DFT (r2SCAN) predicts that Fe5Pt [#65] (remark: metallic, and in good metals electrons carry most of the heat) has an electronic thermal conductivity by Wiedemann Franz at 300 K (PBEsol) of 180 W/(m K), a bulk over shear modulus of 2.74, a longitudinal sound speed of 5.22 km/s, a transverse sound speed of 2.59 km/s, a mean sound speed of 2.90 km/s, a Debye temperature of 372 K and a minimum lattice thermal conductivity of 1.1 W/(m K).

DFT (r2SCAN) predicts that Pt2B [Pnnm] (remark: metallic, and in good metals electrons carry most of the heat) has an electronic thermal conductivity by Wiedemann Franz at 300 K (PBEsol) of 57 W/(m K), a bulk over shear modulus of 3.83, a longitudinal sound speed of 4.37 km/s, a transverse sound speed of 1.93 km/s, a mean sound speed of 2.17 km/s, a Debye temperature of 275 K and a minimum lattice thermal conductivity of 0.82 W/(m K).

DFT (r2SCAN) gives Zr3Rh [#63] (remark: metallic, and in good metals electrons carry most of the heat) an electronic thermal conductivity by Wiedemann Franz at 300 K of 8.7 W/(m K), a bulk over shear modulus of 3.37, a longitudinal sound speed of 4.54 km/s, a transverse sound speed of 2.09 km/s, a mean sound speed of 2.36 km/s, a Debye temperature of 255 K and a minimum lattice thermal conductivity of 0.64 W/(m K). When Zr3Rh (amorphous) is measured, the Debye temperature is 190 K (calorimetric, heat capacity).

DFT (r2SCAN) predicts that Nb2Se [#12] (calculated at 300 K) (remark: metallic, and in good metals electrons carry most of the heat; the lattice part leaves out scattering by electrons, so may be too high) has an electronic thermal conductivity by Wiedemann Franz at 300 K of 6.7 W/(m K), a lattice thermal conductivity (a) of 4.9 W/(m K), a lattice thermal conductivity (b) of 11 W/(m K) and a lattice thermal conductivity (c) of 5.0 W/(m K).

DFT (r2SCAN) predicts that cubic PrH2 (remark: metallic, and in good metals electrons carry most of the heat) has an electronic thermal conductivity by Wiedemann Franz at 300 K of 33 W/(m K), a bulk over shear modulus of 1.67, a longitudinal sound speed of 4.83 km/s, a transverse sound speed of 2.78 km/s, a mean sound speed of 3.09 km/s, a Debye temperature of 379 K and a minimum lattice thermal conductivity of 0.98 W/(m K).

DFT (r2SCAN) predicts that InZr3N2 [#194] (remark: metallic, and in good metals electrons carry most of the heat) has an electronic thermal conductivity by Wiedemann Franz at 300 K of 8.2 W/(m K), a bulk over shear modulus of 1.64, a longitudinal sound speed of 6.45 km/s, a transverse sound speed of 3.74 km/s, a mean sound speed of 4.15 km/s, a Debye temperature of 495 K and a minimum lattice thermal conductivity of 1.2 W/(m K).

DFT (r2SCAN) predicts that TiPt6Al [#123] (remark: metallic, and in good metals electrons carry most of the heat) has an electronic thermal conductivity by Wiedemann Franz at 300 K of 24 W/(m K), a bulk over shear modulus of 2.44, a longitudinal sound speed of 4.74 km/s, a transverse sound speed of 2.44 km/s, a mean sound speed of 2.73 km/s, a Debye temperature of 331 K and a minimum lattice thermal conductivity of 0.88 W/(m K).

DFT (r2SCAN) predicts that C49 HfSi2 [Cmcm] (remark: metallic, and in good metals electrons carry most of the heat) has an electronic thermal conductivity by Wiedemann Franz at 300 K of 44 W/(m K), a bulk over shear modulus of 1.34, a longitudinal sound speed of 5.81 km/s, a transverse sound speed of 3.56 km/s, a mean sound speed of 3.93 km/s, a Debye temperature of 462 K and a minimum lattice thermal conductivity of 1.1 W/(m K).